LiCdBO3 in P-6
functional: r²SCAN
constant-volume heat capacity (Cv, 50 K): 16.8 J/(mol K)
constant-volume heat capacity (Cv, 100 K): 40.8 J/(mol K)
constant-volume heat capacity (Cv, 200 K): 78.0 J/(mol K)
constant-volume heat capacity (Cv, 298 K): 99.6 J/(mol K)
constant-volume heat capacity (Cv, 600 K): 129.6 J/(mol K)
constant-volume heat capacity (Cv, 1000 K): 141.6 J/(mol K)